Calculations on a tellurium atom occupying a phosphorus lattice site in cubic GaP with HSE06 hybrid DFT yield a total magnetic moment in charge state +1 of 0 μB.
Calculations on the complex formed by an aluminum atom occupying a silicon lattice site and a beryllium atom occupying a silicon lattice site in 4H-SiC with HSE06 hybrid DFT yield a total magnetic moment in charge state -2 of 1 μB and a total magnetic moment in charge state -3 of 0 μB.